[r2SCAN] BaMg₃Ge₂ [C2/m]: states at the Fermi level per eV per atom of its element (Ba 5d) = 0.31, states at the Fermi level per eV per atom of its element (Ge 4s) = 0.014, states at the Fermi level per eV per atom of its element (Ge 4p) = 0.63
[r2SCAN + spin-orbit coupling] K₅SbO₅ [C2]: r2SCAN gap with the coupling = 1.85 eV